PBEsol predicts that ZrSi7C8 (P3m1) has a cell volume of 176.0 Å³ and a number of formula units Z of 1.

r²SCAN+rVV10 predicts that triclinic GdS2Br2 (P-1, #2) has a unit cell volume of 319.2 Å³ and a number of formula units Z of 2.

r²SCAN+rVV10 predicts that C13Sb2H2Br6 (P-1) has a unit cell volume of 801.3 Å³ and a number of atoms in the cell of 46.

r²SCAN+D4 gives monoclinic C2H2NI (C2/m, #12) a cell volume (24 atoms) of 381.6 Å³.

r²SCAN predicts that rhombohedral LiHTa2O6 (R3, #146) has a conventional cell volume (hexagonal axes, 30 atoms) of 288.5 Å³.

r²SCAN+SOC gives Zr3W2 (I4/mmm) a conventional cell volume of 198.2 Å³ and a number of formula units Z of 2.

PBEsol predicts that monoclinic Mn2SiWO7 (Cm, #8) has a volume of the unit cell of 275.7 Å³ and a number of atoms in the cell of 22.

r²SCAN gives monoclinic La2Cr2C3 (C2/m, #12) a unit cell volume of 212.8 Å³, a number of formula units Z of 2 and a volume per atom of 15.20 Å³.